Simulation summary

Compound & Space group & Case & Functional & Result \\
\hline
ZrReSi2 (zirconium rhenium silicide) & Pbam & - & DFT (r2SCAN) & Zr 4d orbital occupancy per atom 3.2; Zr 4d-band center vs. EF (occupied states) -2.90 eV; Re 5d orbital occupancy per atom 6.2; Re 5d-band center vs. EF (occupied states) -3.18 eV; Si 3p orbital occupancy per atom 2.8; Si 3p-band center vs. EF (occupied states) -4.08 eV \\
intermetallic MnNi5Ga2 & I4/mmm & - & DFT (r2SCAN) & volume scaling exponent of the magnetic moment 0.99; B 177 GPa \\
YTeBr & Pmmn & two-dimensional crystal, 2 ML & MACE-MPA-0+D3(BJ) (machine-learned potential) & cleavage energy 0.20 J m-2 \\
intermetallic La2Rh2Al & Cmce & - & DFT (r2SCAN) & ratio of absorption cross-section to particle volume for a small sphere suspended in water at wavelengths of 400 to 700 nm 14 μm²/μm³; ratio of absorption cross-section to particle volume for a small sphere suspended in water at wavelengths of 700 to 1350 nm 5.8 μm²/μm³ \\
KMgVO4 (potassium magnesium vanadium oxide) & R-3 & - & DFT (r2SCAN) & conduction-band effective mass parallel to the ab plane 9.3 m₀; electron mass parallel to the c-axis 46 m₀ \\
CaCo2As2 (calcium cobalt arsenide) & P-3m1 & - & DFT (r2SCAN) & density 5.872 g/cc; average distance from each atom to its closest neighbor 2.406 Å; lattice parameter a 3.861 Å; length of lattice vector c 6.743 Å; avg. NN distance at the Co site (4 neighbors) 2.294 Å \\
PbNa8Si6O18 & R-3m & - & DFT (r2SCAN) & hull distance 0.0 meV per atom; crystal binding energy relative to isolated atoms 5.26 eV per atom; density 3.46 g/cc; spin-orbit-corrected formation energy per atom -2.505 eV per atom \\
YBiO4 & P2/c & at 600 K & DFT (r2SCAN) & κL ∥ a (within one 100 nm grain) 1.9 W/m·K; lattice thermal conductivity along the b axis within a single 100 nm grain 1.4 W/m·K; lattice thermal conductivity κL of an individual 100 nm crystallite along the c axis 1.9 W/m·K \\